Simulation summary

crystal; space group; theory; remark; result
NiTeF6; R-3; r²SCAN+U; -; "computed lowest direct bandgap 3.91 eV; computed band gap with SOC 3.72 eV"
rubidium aluminum phosphide (RbAlP); C2/m, No. 12; HSE06; -; computed lowest direct bandgap 1.62 eV
RbTb2Ag3Te5; Cmcm; HSE06; 4f levels left out; "computed lowest direct bandgap 1.70 eV; computed band gap with SOC 1.36 eV; computed spin-orbit-corrected direct band-gap energy 1.52 eV"
Na2MnGeO4; Pc, No. 7; HSE06; -; "computed lowest direct bandgap 3.30 eV; computed band gap with SOC 3.30 eV"